Simulation summary

With r²SCAN+rVV10, we obtain for triclinic C$_{11}$H$_{11}$NOS$_2$ (space group P-1) a mean Bader basin volume (C) of 9.8 Å³, a mean Bader basin volume (H) of 6.0 Å³, a mean Bader basin volume (O) of 13.9 Å³, a mean Bader basin volume (N) of 12.3 Å³ and a mean Bader basin volume (S) of 26.4 Å³.
Calculations on orthorhombic Zr$_5$Ga$_2$Sb$_2$ (space group Cmce) with r²SCAN yield a mean Bader basin volume (Zr) of 16.7 Å³, a mean Bader basin volume (Ga) of 23.0 Å³ and a mean Bader basin volume (Sb) of 32.6 Å³.
Calculations on tetragonal Sr$_2$CaIrO$_6$ (space group I4/m) with r²SCAN yield a mean Bader basin volume (Sr) of 17.0 Å³, a mean Bader basin volume (Ca) of 10.6 Å³, a mean Bader basin volume (Ir) of 10.3 Å³ and a mean Bader basin volume (O) of 13.7 Å³.
With r²SCAN+rVV10, we obtain for monoclinic NaTlUS$_3$ (space group P2$_1$/m) a mean Bader basin volume (Na) of 9.8 Å³, a mean Bader basin volume (Tl) of 29.0 Å³, a mean Bader basin volume (U) of 19.9 Å³ and a mean Bader basin volume (S) of 30.6 Å³.
Calculations on glaserite K$_3$Na(SO$_4$)$_2$ with r²SCAN yield a mean Bader basin volume (K) of 18.6 Å³, a mean Bader basin volume (Na) of 8.1 Å³, a mean Bader basin volume (S) of 3.5 Å³ and a mean Bader basin volume (O) of 16.4 Å³.
Calculations on tetragonal CaNiAsN (space group P4/nmm) with r²SCAN yield a mean Bader basin volume (Ca) of 12.5 Å³, a mean Bader basin volume (Ni) of 12.5 Å³, a mean Bader basin volume (As) of 17.2 Å³ and a mean Bader basin volume (N) of 16.9 Å³.
Calculations on NiAuF6 (space group C2/c) with r²SCAN+U yield a mean Bader basin volume (Ni) of 8.5 Å³, a mean Bader basin volume (Au) of 13.1 Å³ and a mean Bader basin volume (F) of 12.7 Å³.
Calculations on trigonal HfTi$_3$In$_2$C$_2$ (space group P3m1) with r²SCAN yield a mean Bader basin volume (Hf) of 14.0 Å³, a mean Bader basin volume (Ti) of 10.3 Å³, a mean Bader basin volume (In) of 26.4 Å³ and a mean Bader basin volume (C) of 13.9 Å³.
With r²SCAN+rVV10, we obtain for BaSrNiRh (space group R3m) a mean Bader basin volume (Ba) of 41.6 Å³, a mean Bader basin volume (Sr) of 34.6 Å³, a mean Bader basin volume (Ni) of 20.6 Å³ and a mean Bader basin volume (Rh) of 28.9 Å³.
Calculations on orthorhombic Sr$_4$AgZn$_3$ (space group Pmm2) with r²SCAN yield a mean Bader basin volume (Sr) of 24.6 Å³, a mean Bader basin volume (Ag) of 40.7 Å³ and a mean Bader basin volume (Zn) of 37.7 Å³.
Calculations on monoclinic RbAcGeSe$_4$ (space group P2$_1$/m) with r²SCAN+rVV10 yield a mean Bader basin volume (Rb) of 29.0 Å³, a mean Bader basin volume (Ac) of 25.6 Å³, a mean Bader basin volume (Ge) of 14.8 Å³ and a mean Bader basin volume (Se) of 37.5 Å³.
With r²SCAN+U+rVV10, we obtain for triclinic HgMoCl$_5$ (space group P-1) a mean Bader basin volume (Hg) of 23.9 Å³, a mean Bader basin volume (Mo) of 14.1 Å³ and a mean Bader basin volume (Cl) of 30.8 Å³.